Simulation summary

SrWO4 [P6422]
functional: PBE
cell volume V: 378.0 Å³
number of formula units Z: 3
volume per atom: 21.00 Å³